Computed values

C16H28N6O18P4Zn2 (P-1, #2) by r2SCAN+rVV10 => G-modulus 12.8 GPa, E 33.6 GPa, ν 0.32, theoretical density 2.07 g/cm3, bulk modulus 26.1 GPa, universal elastic anisotropy (AU) 2.3
ScCsTe4 (C2/m, #12) by r2SCAN+rVV10 => G-modulus 11 GPa, E 27 GPa
Ba7Al4Si9 (Fmm2) by DFT-r2SCAN => G-modulus 33.4 GPa, E 80.8 GPa, ν 0.21, theoretical density 3.90 g/cm3, bulk modulus 46.1 GPa, universal elastic anisotropy (AU) 0.04
In3La2Si2 (C2/m, #12) by DFT-r2SCAN => G-modulus 40.8 GPa, E 101 GPa, ν 0.23, theoretical density 6.47 g/cm3, bulk modulus 62.9 GPa, universal elastic anisotropy (AU) 0.26
IrRu2HfB (P4/mmm, #123) by DFT-r2SCAN => G-modulus 170 GPa, E 423 GPa, ν 0.24, theoretical density 14.1 g/cm3, bulk modulus 272 GPa, universal elastic anisotropy (AU) 0.23
Ti2TeSe3 (C2/m, #12) by r2SCAN+rVV10 => G-modulus 22.0 GPa, E 54.0 GPa, ν 0.22, theoretical density 5.40 g/cm3, bulk modulus 27.6 GPa, universal elastic anisotropy (AU) 2.4
W5VNb4 (P4/mmm, #123) by DFT-r2SCAN => G-modulus 70.4 GPa, E 193 GPa, ν 0.37, theoretical density 13.6 g/cm3, bulk modulus 244 GPa, universal elastic anisotropy (AU) 0.61
Ba2SiSe5 (Cm, #8) by r2SCAN+rVV10 => G-modulus 10.9 GPa, E 29.4 GPa, ν 0.35, theoretical density 4.78 g/cm3, bulk modulus 31.5 GPa, universal elastic anisotropy (AU) 2.6
Cu9PtPd2 (P4/mmm, #123) by DFT-r2SCAN => G-modulus 55.4 GPa, E 150 GPa, ν 0.36, theoretical density 10.9 g/cm3, bulk modulus 175 GPa, universal elastic anisotropy (AU) 1.3
RuScGe (P-62m, #189) by r2SCAN+rVV10 => G-modulus 93 GPa, E 234 GPa
InZnPd4Sc2 (R-3m, #166) by DFT-r2SCAN => G-modulus 36.0 GPa, E 99.1 GPa, ν 0.38, theoretical density 8.70 g/cm3, bulk modulus 133 GPa, universal elastic anisotropy (AU) 2.4
La4AsTe2Se (P2/m, #10) by r2SCAN+rVV10 => G-modulus 34.9 GPa, E 89.0 GPa, ν 0.27, theoretical density 6.41 g/cm3, bulk modulus 65.6 GPa, universal elastic anisotropy (AU) 2.2
CuBiSCl2 (Cmcm, #63) by DFT-r2SCAN => G-modulus 21.4 GPa, E 55.6 GPa, ν 0.30, theoretical density 5.68 g/cm3, bulk modulus 41.3 GPa, universal elastic anisotropy (AU) 1.1
Al4PdFe3 (P2/m, #10) by DFT-r2SCAN => G-modulus 72.3 GPa, E 183 GPa, ν 0.27, theoretical density 6.09 g/cm3, bulk modulus 131 GPa, universal elastic anisotropy (AU) 2.0
RuTa2Zr2 (I4/mmm, #139) by DFT-r2SCAN => G-modulus 64.2 GPa, E 170 GPa, ν 0.32, theoretical density 11.5 g/cm3, bulk modulus 162 GPa, universal elastic anisotropy (AU) 0.02
Sr2Au4Ga3Al (P-4m2) by DFT-r2SCAN => G-modulus 27.4 GPa, E 73.6 GPa, ν 0.34, theoretical density 9.34 g/cm3, bulk modulus 78.7 GPa, universal elastic anisotropy (AU) 0.69